Simulation summary

compound & space group & functional & result \\
\hline
LaY$_{2}$Pd & Pnma, No. 62 & Meep, on r²SCAN & wire-grid polarizer extinction ratio at 193 nm 7.9 dB; WGP transmission T (λ = 193 nm) 21 % \\
NbMoS$_{2}$Se$_{2}$ & P-6m2, No. 187 & r²SCAN+rVV10+SOC & density of states within about 0.2 eV of the Fermi energy 0.524 states/eV per atom \\